Computed values

orthorhombic Cu2CdSiTe2Se2 (Fmm2), Ni replacing Cu, in the growth environment that most promotes this defect; r²SCAN+rVV10 with HSE06 band edges; formation energy with Fermi level in mid gap: 1.12 eV
rhombohedral HgGa4As4Se (R3m), N replacing Se, in the growth environment that most promotes this defect; r²SCAN+rVV10 with HSE06 band edges; formation energy with Fermi level in mid gap: 2.61 eV
monoclinic Li2In2SiSe6 (Cc), Cr replacing Li, 4a site at x = 0, y = 0.1, z = 0, growth conditions giving the lowest defect formation energy; r²SCAN+rVV10 with HSE06 band edges; formation energy with Fermi level in mid gap: 0.97 eV
rhombohedral ordered CdTe0.25Se0.75 (R3m), antisite Se on the Te sublattice, in the growth environment that most promotes this defect; r²SCAN+rVV10 with HSE06 band edges (remark: Its formation energy is below zero at every Fermi level, so either the crystal takes up this defect in bulk, or a competing phase that would limit it isn't listed); formation energy with Fermi level in mid gap: -0.13 eV
w-aluminum nitride, vacancy on the N sublattice, in the growth environment that most promotes this defect; r²SCAN with HSE06 band edges; formation energy with Fermi level in mid gap: 1.79 eV
monoclinic LiTa3O8 (C2/c), vacancy on the Ta sublattice, 8f position, fractional coordinates 0.24, 0.09, 0.75, synthesis conditions most favouring the defect; r²SCAN with HSE06 band edges; formation energy with Fermi level in mid gap: 5.70 eV
orthorhombic Rb2Pt3S4 (Fmmm), Cr replacing Pt, 8e site, x = 0.25, y = 0.25, z = 0, in the growth limit that most favours the defect; r²SCAN+rVV10 with HSE06 band edges (remark: further charges may be stable); formation energy with Fermi level in mid gap: 0.37 eV
orthorhombic Al4SnO7 (Pmn2_1), Nd replacing Sn, in the growth environment that most promotes this defect; r²SCAN with HSE06 band edges (remark: further charges may be stable); formation energy with Fermi level in mid gap: 0.93 eV
rhombohedral ordered Mg0.5Hg0.5O (R-3m), vacancy on the Mg sublattice, equilibrated with the crystal's decomposition phases; r²SCAN with HSE06 band edges (remark: further charges may be stable); formation energy with Fermi level in mid gap: 4.50 eV
monoclinic AgMnO4 (silver permanganate) (P2_1/c), Ag self-interstitial, equilibrated with the crystal's decomposition phases; r²SCAN with HSE06 band edges; formation energy with Fermi level in mid gap: 0.26 eV
orthorhombic C6H7N3O3 (P2_12_12_1), vacancy on the H sublattice, Wyckoff 4a, (x, y, z) = (0.05, 0.38, 0.37), μ_i fixed by the compound's decomposition products; r²SCAN+rVV10 with HSE06 band edges; formation energy with Fermi level in mid gap: 1.33 eV
orthorhombic ordered Sn0.5Ge0.5Te (Pnma), vacancy on the Te sublattice, Wyckoff position 4c at (0.39, 0.25, 0.66), growth conditions giving the defect its lowest formation energy; r²SCAN+rVV10 with HSE06 band edges (remark: further charges may be stable); formation energy with Fermi level in mid gap: 1.66 eV
Ag2BeSnS4 (I-4), Al on Be's site, in the growth that favours it most; r²SCAN with HSE06 band edges (remark: further charges may be stable); formation energy with Fermi level in mid gap: 0.23 eV
GaAl3N4 (Cm), N on Al's site, site 2a at 0.5 0 0.5, in the growth that favours it most; r²SCAN with HSE06 band edges (remark: further charges may be stable); formation energy with Fermi level in mid gap: 9.13 eV
monoclinic ordered BeSiAs1.5P0.5 (C2), vacancy on the As sublattice, Wyckoff position 4c at (0.25, 0.26, 0.77), growth conditions giving the defect its lowest formation energy; r²SCAN with HSE06 band edges; formation energy with Fermi level in mid gap: 2.67 eV
rhombohedral CdInPSe (R3m), interstitial H atom, in the growth environment that most promotes this defect; r²SCAN+rVV10 with HSE06 band edges; formation energy with Fermi level in mid gap: 1.31 eV
YBiO3 (Pnma), Fe on Y's site, in the growth that favours it most; r²SCAN with HSE06 band edges (remark: further charges may be stable); formation energy with Fermi level in mid gap: 1.21 eV
orthorhombic Sr2Al2O5 (Ima2), N replacing O, Wyckoff position 8c at (0.14, 0.05, 0.49), growth conditions giving the defect its lowest formation energy; r²SCAN with HSE06 band edges; formation energy with Fermi level in mid gap: 1.59 eV
HP2-silicon disulfide, B replacing Si, 4e site, x = 0.06, y = 0.14, z = 0.34, in the growth limit that most favours the defect; r²SCAN with HSE06 band edges (remark: further charges may be stable); formation energy with Fermi level in mid gap: 0.77 eV
orthorhombic Ba4AgAuO6 (Cmcm), vacancy on the Ag sublattice, in the growth environment that most promotes this defect; r²SCAN with HSE06 band edges (remark: further charges may be stable); formation energy with Fermi level in mid gap: 0.48 eV
monoclinic ordered ZrSe0.5S1.5 (C2/m), S self-interstitial, in the growth environment that most promotes this defect; r²SCAN+rVV10 with HSE06 band edges (remark: further charges may be stable); formation energy with Fermi level in mid gap: 1.39 eV
AgCu2NbSe4 (P-42m), interstitial Se, in the growth that favours it most; r²SCAN+rVV10 with HSE06 band edges; formation energy with Fermi level in mid gap: 1.58 eV
monoclinic Sr2MgTeO6 (C2/m), vacancy on the O sublattice, lattice site 8j, frac. coords. 0.02 0.26 0.28, grown under conditions where the defect forms most readily; r²SCAN with HSE06 band edges (remark: further charges may be stable); formation energy with Fermi level in mid gap: 1.46 eV
tetragonal AcSF (P4/nmm), antisite S on the F sublattice, in the growth environment that most promotes this defect; r²SCAN with HSE06 band edges (remark: further charges may be stable); formation energy with Fermi level in mid gap: 1.55 eV